First-principles data

SrVHTeO6 (space group P21/c), at 300 K; r2SCAN meta-GGA; cubic forces at classical thermal displacements percent of harmonic: 16
Mg2InSbO6 (space group R3), at 300 K; r2SCAN meta-GGA; cubic forces at classical thermal displacements percent of harmonic: 14; four phonon percent of heat carrying phonons scattering: 3; tunnelling percent of conductivity: 2
Ba2AgF8 (space group Immm), at 300 K; r2SCAN meta-GGA; cubic forces at classical thermal displacements percent of harmonic: 27; four phonon percent of heat carrying phonons scattering: 17; tunnelling percent of conductivity: 21
TmPS (space group Pnma), at 600 K; r2SCAN meta-GGA; cubic forces at classical thermal displacements percent of harmonic: 23; four phonon percent of heat carrying phonons scattering: 10; tunnelling percent of conductivity: 7